First-principles data

Within DFT (r2SCAN), Ag1 Ge1 Hf1 O5 (C2/c) (remark: has imaginary modes; without LO-TO splitting) is found to have a highest phonon wavenumber at q = 0 (without LO–TO splitting) of 860 cm-1. Li1 Na1 O4 S1 (I-4) was studied in DFT-PBEsol (remark: without LO-TO splitting), where its highest phonon wavenumber at q = 0 (without LO–TO splitting) equals 1072 cm-1. Fe3 Rh2 (P4/mmm) was studied in MACE-MPA-0 (machine-learned potential) (remark: without LO-TO splitting), where its highest phonon wavenumber at q = 0 (without LO–TO splitting) equals 248 cm-1. RhPdZnAl (P4mm) was studied in hybrid DFT (HSE06) (remark: without LO-TO splitting), where its highest phonon wavenumber at q = 0 (without LO–TO splitting) equals 335 cm-1. Within DFT (r2SCAN), C6 Cs2 N6 Ru1 Zn1 (Fm-3m) (remark: has imaginary modes; without LO-TO splitting) is found to have a highest phonon wavenumber at q = 0 (without LO–TO splitting) of 2211 cm-1. Ga2 N4 Sn1 Zn1 (Pm) was studied in MACE-MPA-0+D3(BJ) (machine-learned potential) (remark: without LO-TO splitting), where its highest phonon wavenumber at q = 0 (without LO–TO splitting) equals 671 cm-1. CrC2 (P6/mmm) (on the lattice of CrB2) was studied in MACE-MPA-0 (machine-learned potential) (remark: without LO-TO splitting), where its highest phonon wavenumber at q = 0 (without LO–TO splitting) equals 274 cm-1. Within PET-OMat-S (machine-learned potential), Al1 Co1 Nb1 Ni1 (F-43m) (remark: without LO-TO splitting) is found to have a highest phonon wavenumber at q = 0 (without LO–TO splitting) of 300 cm-1.